DFT results

We ran MACE-MPA-0+D3(BJ) (machine-learned potential) on a sheet of monoclinic InSb₃Se₃Te₃ (#8) (1-layer) and found that its cleavage energy is 0.4 J/m².

We ran r2SCAN+D3(BJ) on a sheet of tetragonal gold(I) bromide (#138) (4L) and found that its cleavage energy is 0.3 J/m².